First-principles data

[N12] KNa2AuSe2 (Pnnm): lowest zone-center optical phonon frequency (negative if imaginary) = 37.98 1/cm
[PBEsol] Be2Zn3S2Se3 (R3m): lowest zone-center optical phonon frequency (negative if imaginary) = 43.68 1/cm
[HISS+SOC] 2H-BaNiO3 (P63/mmc), -3% uniaxial strain along [0001]: lowest zone-center optical phonon frequency (negative if imaginary) = 55.19 1/cm
[SevenNet-0 (machine-learned potential)] CuInSbO4 (Imma): lowest zone-center optical phonon frequency (negative if imaginary) = -371.2 1/cm
[r2SCAN] AlInWO6 (P312), under biaxial strain of -1% in the (10-10) plane: lowest zone-center optical phonon frequency (negative if imaginary) = 110.3 1/cm, relative permittivity εr (electronic contribution, averaged over directions) = 5.223, mean long-wavelength refractive index = 2.285
[PBEsol] Bi2Ti4O11 (C2/m): lowest zone-center optical phonon frequency (negative if imaginary) = -25.65 1/cm
[HISS] C15 TaV2 (Fd-3m), under biaxial strain of -1.6% in the (111) plane: lowest zone-center optical phonon frequency (negative if imaginary) = 98.28 1/cm
[r2SCAN] ScGaAlN3 (P3m1), under uniaxial strain of +0.5% in the [1-100] direction: lowest zone-center optical phonon frequency (negative if imaginary) = 135.4 1/cm, average lattice thermal conductivity at 300 K = 10.35 W/(m·K), κL perpendicular to c at 300 K = 11.37 W/(m·K), c-axis component of the lattice thermal conductivity tensor at 300 K = 8.306 W/(m·K), Tr(κL)/3 at 300 K with zero isotopic mass variance = 10.38 W/(m·K)
[r2SCAN] AgGaCl3Br (P1), under uniaxial strain of -1% in the [100] direction: lowest zone-center optical phonon frequency (negative if imaginary) = 26.19 1/cm
[r2SCAN] CsRbLi2Zn2O4 (C222), under uniaxial strain of -1% in the [001] direction: lowest zone-center optical phonon frequency (negative if imaginary) = 50.07 1/cm, relative permittivity εr (electronic contribution, averaged over directions) = 3.416, mean long-wavelength refractive index = 1.848
[r2SCAN] YCuMnGe2 (I-4m2), under uniaxial strain of -0.75% in the [110] direction: lowest zone-center optical phonon frequency (negative if imaginary) = 94.07 1/cm
[r2SCAN] K2TaNbO6 (Cm), +2% uniaxial strain along [001]: lowest zone-center optical phonon frequency (negative if imaginary) = 80.68 1/cm, relative permittivity εr (electronic contribution, averaged over directions) = 4.798, mean long-wavelength refractive index = 2.191 [measured: KTa0.5Nb0.5O3 (alloy): refractive index 2.275 (film, at 488 nm)]
[HSE06] Ba2SeH2 (P-3m1): lowest zone-center optical phonon frequency (negative if imaginary) = 70.08 1/cm
[optB88-vdW] cubic AlSb, sheared by +2.25% between the [110] and [001] axes: lowest zone-center optical phonon frequency (negative if imaginary) = 303.7 1/cm
[PBEsol] InAl3As4 (R3m): lowest zone-center optical phonon frequency (negative if imaginary) = 42.24 1/cm, average lattice thermal conductivity at 300 K = 20.64 W/(m·K), κL perpendicular to c at 300 K = 25.60 W/(m·K), Tr(κL)/3 at 300 K with zero isotopic mass variance = 20.66 W/(m·K)
[PBEsol] stannite Cu2ZnSiTe4 (I-42m), under uniaxial strain of -1.5% in the [110] direction: lowest zone-center optical phonon frequency (negative if imaginary) = 52.29 1/cm
[HSE06] MgHg2ZnTe4 (P3m1): lowest zone-center optical phonon frequency (negative if imaginary) = 21.19 1/cm
[r²SCAN+rVV10] Sn2GeSiO6 (R3): lowest zone-center optical phonon frequency (negative if imaginary) = 122.3 1/cm
[r2SCAN] Ca2ZnNi2 (Immm), same cell size and shape as Ca2MgNi2: lowest zone-center optical phonon frequency (negative if imaginary) = 105.3 1/cm
[SevenNet-l3i5 (machine-learned potential)] KB2AsO6 (R-3): lowest zone-center optical phonon frequency (negative if imaginary) = 116.6 1/cm
[PBEsol] Cu5Sb (C2/m): lowest zone-center optical phonon frequency (negative if imaginary) = 85.67 1/cm
[r2SCAN] KFeO3 (R3): lowest zone-center optical phonon frequency (negative if imaginary) = 145.0 1/cm
[r2SCAN] Al5As2Sb3 (R-3m): lowest zone-center optical phonon frequency (negative if imaginary) = 46.05 1/cm
[PET-OMat-S (machine-learned potential)] Ag4CuAl5 (P4/mmm): lowest zone-center optical phonon frequency (negative if imaginary) = 17.38 1/cm